Simulation summary

Hf₂Ru₅AlB₂ (#127) by r²SCAN → mean imaginary part of the interband dielectric function from 800 to 2500 nm 31
Ba₂Sb₃ (#71) by r2SCAN+rVV10 → mean imaginary part of the interband dielectric function from 800 to 2500 nm 12
Sc₂MgPd₄Zn (#166) by r²SCAN → mean imaginary part of the interband dielectric function from 800 to 2500 nm 13
Cr4InGeC2 (P-6m2) by r²SCAN → mean imaginary part of the interband dielectric function from 800 to 2500 nm 27
Co₂NiInC (#123) by r²SCAN → mean imaginary part of the interband dielectric function from 800 to 2500 nm 23
LaMgPd₆ (#123) by r²SCAN → mean imaginary part of the interband dielectric function from 800 to 2500 nm 22
La₄SnS₃ (#139) by r2SCAN+rVV10 → mean imaginary part of the interband dielectric function from 800 to 2500 nm 8.6
TiNi₂ZnAl₄ (#139) by r²SCAN → mean imaginary part of the interband dielectric function from 800 to 2500 nm 29
Pd₂TiTe₆ (#12) by r2SCAN+rVV10 → mean imaginary part of the interband dielectric function from 800 to 2500 nm 23
Y3RuGe3 (C2/m) by r²SCAN → mean imaginary part of the interband dielectric function from 800 to 2500 nm 27
V₄Ru₅Si (#123) by r²SCAN → mean imaginary part of the interband dielectric function from 800 to 2500 nm 39
Sr₂Ru₂Ge₂N (#12) by r²SCAN → mean imaginary part of the interband dielectric function from 800 to 2500 nm 21